Simulation summary

According to MACE-MPA-0 (machine-learned potential), HgBa2P2 (Cmc21, no. 36) has a volume of the conventional unit cell (Z = 4) of 624.0 Å³.

At the EAM (force field) level, NiCuAg8 (Cmmm, no. 65) shows a volume of the conventional unit cell of 323.8 Å³ and a number of formula units Z of 2.

At the GGA-PBEsol level, Zn5Pd5CdCa (P3m1, no. 156) shows a volume of the conventional unit cell of 203.6 Å³ and a number of formula units Z of 1.

According to r²SCAN, Ni2HoP2 (I4/mmm, no. 139) has a volume of the conventional unit cell (Z = 2) of 137.5 Å³ and a volume per atom of 13.75 Å³.

At the revPBE level, antiperovskite ZnCNi3 shows a volume of the conventional unit cell (5 atoms) of 54.73 Å³.

According to vdW-DF, CdMg2STe2 (C222) has a volume of the conventional unit cell of 349.7 Å³ and a number of atoms in the cell of 12.

At the PET-MAD-S 1.6 (machine-learned potential) level, Sn (Ia-3) shows a volume of the conventional unit cell of 515.2 Å³, a number of atoms in the cell of 16 and a volume per atom of 32.20 Å³.

At the r²SCAN level, CaAg6F8 (R-3) shows a volume of the conventional unit cell (hexagonal axes) of 655.2 Å³ and a number of atoms in the cell of 45.